Compound, Symmetry, Theory, Cell volume [Å³], Number of formula units Z
cubic RuV3, Pm-3n, DFT (r2SCAN), 107.1, 2